Within r2SCAN, Tl₃BS₃ (P2₁/m, #11) is found to have a root-mean-square displacement of Tl along one axis at 0 K of 0.050 angstrom, a root-mean-square displacement of B along one axis at 0 K of 0.067 angstrom and a root-mean-square displacement of S along one axis at 0 K of 0.068 angstrom.